## CsPbI2Br (I4/mcm)
r2SCAN+rVV10 results
valence-band separation E_v1 − E_v2: 1.08 eV

## As2BaCaZn (Cmc21, no. 36)
r2SCAN+rVV10 results
valence-band separation E_v1 − E_v2: 0.00 eV

## BeGe2O7Sr2 (P-421m, no. 113)
r²SCAN results
valence-band separation E_v1 − E_v2: 0.00 eV

## Al2O12PbSe4 (P1, no. 1)
r²SCAN results
valence-band separation E_v1 − E_v2: 0.12 eV

## anticotunnite Li2O
r²SCAN results
valence-band separation E_v1 − E_v2: 0.00 eV

## Ca3O18Sc2Se6 (R-3c, no. 167)
r²SCAN results
valence-band separation E_v1 − E_v2: 0.00 eV

## BiK (P21/c, no. 14)
r2SCAN+rVV10 results
valence-band separation E_v1 − E_v2: 0.00 eV

## C17H16F2O2 (P-1, no. 2)
r2SCAN+rVV10 results
valence-band separation E_v1 − E_v2: 0.06 eV

## Br4LiSrTl (P21/m, no. 11)
r2SCAN+rVV10 results
valence-band separation E_v1 − E_v2: 0.00 eV

## AcBeH5 (R-3c, no. 167)
r²SCAN results
valence-band separation E_v1 − E_v2: 1.29 eV

## F6Ra2Zn (I4/mmm, no. 139)
r²SCAN results
valence-band separation E_v1 − E_v2: 0.29 eV

## AcCsGeS4 (P21/m, no. 11)
r2SCAN+rVV10 results
valence-band separation E_v1 − E_v2: 0.19 eV